DFT results

r2SCAN meta-GGA predicts that C4 Ca1 O12 Zn3 (R32) has a mean atoms-in-molecules (AIM) charge on Ca of 1.67 e, a mean atoms-in-molecules (AIM) charge on Zn of 1.47 e, a mean atoms-in-molecules (AIM) charge on C of 2.39 e and a mean atoms-in-molecules (AIM) charge on O of -1.30 e.

r2SCAN meta-GGA gives C2 Ga1 Hf4 Si1 (P-6m2) an ε_2 at 0.5 eV excluding the intraband (Drude) term of 36, an ε_2 at 0.75 eV excluding the intraband (Drude) term of 29, an ε_2 at 1 eV excluding the intraband (Drude) term of 26, an ε_2 at 1.25 eV excluding the intraband (Drude) term of 29, an ε_2 at 1.5 eV excluding the intraband (Drude) term of 30 and an ε_2 at 2 eV excluding the intraband (Drude) term of 17.

Measurements on TaAl (phase not stated) find a band gap of 0 eV (metallic, no gap). r2SCAN+rVV10 gives intermetallic TaAl (Fd-3m) a calculated bandgap energy of 0.00 eV.

PET-MAD-S 1.6 (machine-learned potential) predicts that TiAuAl (F-43m) has a lowest Γ-point phonon frequency excluding acoustic modes (imaginary reported as negative) of 214.3 cm⁻¹, a κ_l,avg (300 K) of 16.76 W m⁻¹ K⁻¹ and an average κ_L at 300 K (isotopically pure) of 16.92 W m⁻¹ K⁻¹.

r2SCAN meta-GGA gives NbPt5Al (P4/mmm) a worst-axis ρ_0λ of 65.8 ×10⁻¹⁶ Ω m².

Experimentally, Ce2 O2 S1 (P-3m1) has a density of 6.01 g/cm³ (X-ray). r2SCAN meta-GGA predicts that Ce2 O2 S1 (P-3m1) has an E_above_hull of 0.0 meV atom⁻¹, an energy of cohesion of 6.70 eV/atom and a density ρ of 6.02 g cm⁻³.

r2SCAN meta-GGA gives Na2PbBr4 (sodium lead bromide) (Cmmm) a lowest Γ-point phonon frequency excluding acoustic modes (imaginary reported as negative) of 38.40 cm⁻¹, an average electronic part of the relative permittivity of 3.347 and a mean long-wavelength refractive index of 1.829.

r2SCAN meta-GGA predicts that YAgZnGa2 (I-4m2) has a R(450 nm) of 46 %, a R(550 nm) of 49 %, a R(633 nm) of 52 % and a R(650 nm) of 53 %.

r2SCAN meta-GGA gives intermetallic Ce6PuMg2 (C2/m) a worst-axis ρ_0λ of 42.3 ×10⁻¹⁶ Ω m² and a spin polarization of the current of -40 %.

B3LYP gives Si1 Sn1 (P3m1) a calculated bandgap energy of 1.44 eV.

HSE06 hybrid DFT predicts that NaAg2SnCl8 (sodium silver tin chloride) (P2/m) has a calculated bandgap energy of 0.37 eV.

r2SCAN meta-GGA predicts that the Ta 4f XPS peak of TaVO5 (tantalum vanadium oxide) (Pnma) (reference: tantalum, in space group 229) has a binding energy relative to the valence band maximum of 23.70 eV, a core-level ΔE_b of 2.10 eV, a core-level binding energy shift due to initial-state effects of 0.28 eV and a relaxation contribution to the binding energy shift of 1.82 eV.